Computed values

Crystal  Space group  System  Functional  Remark  Result
barium rhodium copper nitride (Ba₂RhCuN)  P4/mmm  -  r2SCAN+rVV10  -  absorption of a small sphere in water (400 to 700 nm) 23 μm²/μm³; absorption of a small sphere in water (700 to 1350 nm) 6.0 μm²/μm³
Y₂VO₄(AsO₄)  I-4m2  600 K  r2SCAN  -  frequency below which heat is carried in 100 nm grains (50%) 86 cm-1; frequency below which heat is carried in 100 nm grains (90%) 212 cm-1
CaMo₂O₂(PO₄)₂  C2/c  -  HSE06  -  computed band gap 1.64 eV
GaSb₃(PO₄)₆  R3  -  r2SCAN  -  electronic permittivity 2.79; ionic permittivity 3.67; refractive index 1.67; birefringence 0.006; reflectance below the gap 0.063; electronic polarisability 39.2 Å³ per formula unit
silver copper iodide (AgCu₂I₄)  P-42m  under biaxial strain of -1% in the (110) plane  PBEsol  -  volume 30.7 Å³/atom
NaAg4Br5  I4/mmm  on the lattice of NaAg4Cl5  AM05  -  computed band gap 0.74 eV
Cr(Se2O5)(SeO4)  Cc  -  r2SCAN  -  electrons per atom (filled shells, Cr 3d) 3.9; band centre from the valence band top (filled shells, Cr 3d) -3.05 eV; electrons per atom (filled shells, Se 4p) 1.8; band centre from the valence band top (filled shells, Se 4p) -5.35 eV; electrons per atom (filled shells, O 2p) 4.7; band centre from the valence band top (filled shells, O 2p) -3.02 eV
Al5As2PSe3  Pmm2  -  r2SCAN  -  powder d 14.3 pm/V; largest d with pump and harmonic polarised alike 19.6 pm/V; Miller ratio 0.084 pm/V
NiGeF4  Pmn21  -  HSE06  -  electronic permittivity 2.47; refractive index 1.57; birefringence 0.019; reflectance below the gap 0.050; electronic polarisability 7.16 Å³ per formula unit
Sr-Ca-Mg compound Sr₃CaMg₄  P4/mmm  -  r2SCAN  -  mean Bader basin volume (Sr) 25.6 Å³; mean Bader basin volume (Ca) 18.8 Å³; mean Bader basin volume (Mg) 47.2 Å³
In0.0625Al0.9375N/Al0.8125Ga0.1875N on AlN(0001)  -  -  HSE06 + spin-orbit coupling  this method failed a lab check: barrier for holes  hole barrier from the first layer into the second 0.114 eV
Ca-In compound CaIn₅  Cmmm  -  r2SCAN  -  absorption of a small sphere in water (400 to 700 nm) 7.3 μm²/μm³; absorption of a small sphere in water (700 to 1350 nm) 1.7 μm²/μm³
Y(NO₃)₃  P2₁/c  -  r2SCAN + spin-orbit coupling  -  r2SCAN gap with the coupling 3.92 eV
Co-Pt compound Co₅Pt₄  I4/mmm  (100) slab, 7.8 Å thin film  r2SCAN  -  surface energy 2.22 J/m2
strontium nickel indium arsenide (Sr₂Ni₄InAs₃)  P-4m2  -  r2SCAN  -  interband ε2 (3 eV) 6.4; interband ε2 (5 eV) 7.2
rubidium mercury neptunium oxide (Rb₃HgNp₂O₉)  P-3m1  -  r2SCAN  -  magnetisation 0.048 T
ScAlCO  P6₃mc  Sc vacancy  r2SCAN with HSE06 band edges  further charges may be stable  unpaired electrons (charge +3) 0.00; unpaired electrons (charge -2) 1; unpaired electrons (charge -3) 0.00
yttrium gallium oxide (Y₄Ga₂O)  I4/mmm  (100) slab, 4.5 Å thin film  HSE06  doubtful: this k-mesh is coarse for a metal  surface electron affinity 2.43 eV
molybdenum tin carbide (Mo₂SnC)  P-6m2  -  mBEEF  -  density of states within about 0.2 eV of the Fermi level 0.718 states/eV per atom; mean Fermi velocity 4.569 10⁵ m/s
Sr-Ca-In-Al compound SrCa₄InAl₅  P-6m2  -  r2SCAN  -  states at the Fermi level 0.49 per eV per atom
Tm-Ni-Cd compound TmNi₄Cd  F-43m  (111) slab, outermost layer half a plane of Cd, subsurface 3 Ni  r2SCAN  -  work function 4.24 eV
Mg-Cu-Au compound Mg₅CuAu₆  Immm  -  r2SCAN  -  permittivity at 633 nm (ε1) -26; permittivity at 633 nm (ε2) 16
Fm-3m Ni (110) grown on Pm-3m LaPd₃ (110)  -  -  r2SCAN+rVV10  -  work of separation 3.43 J/m²; shortest distance across 2.43 Å; contact potential 0.08 eV
TbPo  Fm-3m  -  r2SCAN+rVV10  -  formation energy -1.16 eV/atom
Sb(N₃)₃  P-1  -  r2SCAN+rVV10  -  electron density of states mass 2.4 m_e; effective density of conduction states at 300 K 9.2e+19 per cm³; distance to the next conduction band 0.45 eV; hole mass 1.4 m_e; hole density of states mass 1.4 m_e; effective density of valence states at 300 K 4.3e+19 per cm³
lithium plutonium oxide (LiPuO₄)  P2₁/c  -  r2SCAN+U  -  energy above hull 81 meV/atom; density 6.75 g/cm³
Ca3Si8P14  P21/c  interstitial H  r2SCAN with HSE06 band edges  -  transition level above valence band (+1/-1) 1.04 eV; transition level below conduction band (+1/-1) 0.48 eV
Sc on amorphous SiO2  -  -  r2SCAN with HSE06 band edges  a learned potential made the glass; doubtful  hole barrier 5.93 eV
GdAgMg₈Hg₂₂Te₃₂  P-42m  -  r2SCAN+rVV10  -  bulk modulus 41 GPa
Hg₇S₃SeTe₃  R3m  -  SG4  doubtful: it includes the strain energy of another functional's geometry  formation energy -0.10 eV/atom
Rb₃UI₂Br₆  C2/m  -  HSE06  -  sizes of the largest moments within atomic spheres (U) 1.20 μB
cesium gallium fluoride (CsGa₂F₆)  Fd-3m  -  r2SCAN  -  volume 16.2 Å³/atom